Calculated properties

At the DFT-r2SCAN level, a neutral Hf vacancy (site 2 of 3) in Hf3ZrTi2N6 [P1] (36-atom cell, from the pure elements) shows a defect formation energy of 1.8 eV.
At the DFT-r2SCAN level, ordered Ba2.5Sr0.5Ga2 [C2/m, No. 12] shows an elastic tensor component C44 of 7.7 GPa, an elastic tensor component C55 of 9.1 GPa, an elastic tensor component C66 of 11.5 GPa, an elastic tensor component C15 of -7.2 GPa, an elastic tensor component C25 of 1.7 GPa and an elastic tensor component C35 of -5.8 GPa.